cubic MgSe2 (100) deposited on rhombohedral RbNdSe2 (10-14) was studied in r2SCAN+rVV10, where its work of separation equals 0.61 J/m², its shortest distance across equals 2.80 Å and its interface dipole equals 1.23 eV.

SrRuTaO6 in P312 was studied in r2SCAN+SOC, where its magnetic anisotropy constant equals 1.39 MJ/m³ and its magnetic anisotropy energy equals 1.1 meV per magnetic atom.

Within HSE06, Cr3O5 in C2/c is found to have a net moment of 0.00 μB per atom.

Within r2SCAN+rVV10, the Ti (0001)–TaSi2 (11−21) interface (remark: this method failed its lab check) is found to have a work of separation of 4.43 J/m² and a work of adhesion (at most twice the metal's surface energy) of 4.43 J/m².

Within r2SCAN, Sc3Cu4Ga2 in P-3m1 is found to have an interband ε2 (0.5 eV) of 32, an interband ε2 (0.75 eV) of 29, an interband ε2 (1 eV) of 30, an interband ε2 (1.25 eV) of 32, an interband ε2 (1.5 eV) of 33 and an interband ε2 (2 eV) of 16.

Within PBEsol, Rb2InBiI6 in Fm-3m is found to have a median energy of the optical transitions of 1.732 eV.

GdCuSi in P6_3/mmc was studied in r2SCAN, where its electrons per atom (filled shells, Gd 5d) equals 2.1, its band centre from the Fermi level (filled shells, Gd 5d) equals -2.50 eV, its electrons per atom (filled shells, Gd 4f) equals 7.0, its band centre from the Fermi level (filled shells, Gd 4f) equals -5.14 eV, its electrons per atom (filled shells, Cu 3d) equals 9.7 and its band centre from the Fermi level (filled shells, Cu 3d) equals -3.43 eV.

Within r2SCAN+rVV10 with HSE06 band edges, antimony-site tin (Sn_Sb) in Ca2AuSb in Fm-3m (under the most favorable growth conditions for the defect) is found to have a formation energy with Fermi level at valence band top (charge 0) of 0.24 eV and a formation energy with Fermi level at valence band top (charge -1) of 0.24 eV.